crystal	symmetry	system	method	remark	result	measured
ZnPdF₆	R3̄	-	DFT-r2SCAN	-	hull distance 0.0 meV/atom; E_coh per atom 3.26 eV/atom; mass per unit volume 4.91 g/cc	density 4.9 g/cm³ (LiSbF6 type, X-ray)
ZrTaGa2	Pnma	-	DFT-r2SCAN	-	Bader partial charge averaged over Zr sites 1.35 e; Bader partial charge averaged over Ta sites 0.19 e; Bader partial charge averaged over Ga sites -0.77 e	-
beta-SrCN2	R-3m	O on N's site	r²SCAN with HSE06 band edges	-	charge-state transition level (+/0) referenced to the VBM 2.99 eV; charge-state transition level (+/0) under the CBM 1.39 eV; charge-state transition level (0/−) referenced to the VBM 3.15 eV; charge-state transition level (0/−) under the CBM 1.23 eV	-
KLuPo2	R-3m	-	r²SCAN+rVV10 shifted to the HSE06 gap	-	n(0) 2.73; electronic contribution to the dielectric constant 7.45; real refractive index (589 nm) 3.26; long-wavelength Δn 0.221; Δn at 589 nm 0.561; absorption threshold for vertical transitions at α = 1 μm⁻¹ 2.26 eV	-
amorphous Ge₇Se₂₂Si₉Te₆₂	-	-	r²SCAN+rVV10	a learned potential made the glass; this method failed its lab check; its conductivities tend to be low	100 K thermal conductivity by the Allen-Feldman (AF) method 0.116 W m⁻¹ K⁻¹; 150 K thermal conductivity by the Allen-Feldman (AF) method 0.120 W m⁻¹ K⁻¹; 200 K thermal conductivity by the Allen-Feldman (AF) method 0.121 W m⁻¹ K⁻¹; 250 K thermal conductivity by the Allen-Feldman (AF) method 0.122 W m⁻¹ K⁻¹; 400 K thermal conductivity by the Allen-Feldman (AF) method 0.123 W m⁻¹ K⁻¹; 500 K thermal conductivity by the Allen-Feldman (AF) method 0.123 W m⁻¹ K⁻¹	-
FePt₂Sn₄	R3̄m	-	DFT-r2SCAN	-	Fe 3d partial density of states at the Fermi level per eV per Fe atom 1.07; Pt 5d partial density of states at the Fermi level per eV per Pt atom 0.17; Sn 5s partial density of states at the Fermi level per eV per Sn atom 0.063; Sn 5p partial density of states at the Fermi level per eV per Sn atom 0.24	-
Mn3OF5	C2/m	-	DFT-HSE06	-	computed E_g^dir 1.80 eV	-
(102) C₁₄H₁₄Cl₂N₄Pb surface	P2/c	H-terminated, with H and CH₂Cl beneath	r²SCAN+rVV10	-	filled surface-state position with respect to the VB maximum 0.15 eV; depth of empty surface states below the conduction band minimum 0.20 eV; direction-averaged surface stress (tensile positive) 0.1 N/m	-
Ba2SrBi2	Cmc21	-	r²SCAN+rVV10	-	ΔH_f -1.12 eV/atom	-
BaPd(SeO₃)₂	C2/c	electrons in the conduction band	r²SCAN + SOC	-	maximum power factor per unit relaxation time (PF/τ) at room temperature 17 ×10¹⁰ W/(m K² s); maximum power factor per unit relaxation time (PF/τ) at 600 K 24 ×10¹⁰ W/(m K² s); maximum power factor per unit relaxation time (PF/τ) at 900 K 27 ×10¹⁰ W/(m K² s)	-
(001) CuAu-ordered Ga₀.₅Al₀.₅As surface	P4̄m2	terminated by a half layer of Ga, with As beneath, from the bulk band edges	DFT-r2SCAN	-	surface electron affinity 3.64 eV	-
Ni₈In₂Bi	P4/mmm	-	DFT-r2SCAN	-	Ni–In nearest-neighbor distance 2.59 Å; first-neighbor distance r(Ni–Ni) 2.60 Å; Ni–Bi nearest-neighbor distance 2.63 Å	-
TiAl3-type VPt₃	-	biaxial ε_∥ = +1.2%, (001) plane	MEAM (force field)	-	strain energy 6.031 meV/atom; average in-plane normal stress (+ tensile, − compressive) 5.897 GPa	-
AgAuAl	P-6m2	-	DFT-r2SCAN	-	CIELAB lightness 87; a* -2; CIELAB b* 0.00; chroma C* 2	-
Y0.25In0.75TaO4	P2/c	random alloy	DFT-r2SCAN	-	atomic volume 12.3 Å3/atom	-
gallium(III) nitride	-	diffusion of interstitial Pd, neutral charge state	RPA+ on HSE06's orbitals	this method missed its lab check	(0 0 1) in-plane migration barrier 0.61 eV	-
Ni₂RhB	Cmcm	-	r²SCAN + SOC	-	m_orb(Ni) for M ∥ c 0.013 Bohr magnetons	-
(101) BaSrZn surface	I4mm	Zn-terminated, with Ba beneath	DFT-r2SCAN	-	work function 3.15 eV	-
Au₅Cu	P4/mmm	-	PET-OMAD-S (machine-learned potential)	-	atomic volume 16.0 Å3/atom	-
BaSrGa₂Se₅	Pbca	-	r²SCAN+rVV10	-	ΔH_f -1.51 eV/atom	-
La₂FeCo₂	Immm	-	DFT-r2SCAN	-	max. atomic-sphere spin moment m_s 2.83 Bohr magnetons	-
ZrBrCl₂	Amm2	-	r²SCAN+rVV10	-	size of the Br NMR quadrupolar coupling C_Q 64.6 MHz; max. NQR freq. (Br) 35.6 MHz	-
Er₂Cu(SO₄)₂(TeO₃)₂	P1̄	-	r²SCAN+U	-	mass per unit volume 5.68 g/cc; ΔE vs. competing phases -12 meV/atom	-
Ti5Fe	C2/m	-	DFT-PBEsol	-	mass per unit volume 5.409 g/cc; mean nearest-neighbour (NN) spacing 2.558 Å; lattice parameter a 9.805 Å; b-axis length 2.970 Å; unit cell dimension c 6.605 Å; interaxial angle β in the conventional cell 109.6 deg	-